1. TmMn₆Sn₆ (space group P6/mmm): DFT (r2SCAN) (remark: 4f moments left out) net magnetic moment 0.00 μB per formula unit
2. Th₃Tl₅ (space group Cmcm): r2SCAN+rVV10 magnetic moment 0.00 μB per formula unit